r2SCAN meta-GGA gives amorphous Zr₀.₆₄Si₀.₃₆ (remark: a learned potential made the glass) a Fermi-level density of states of 0.71 per eV per atom and a γ_band of 2.0 ×10⁻⁴ k_B/K per atom.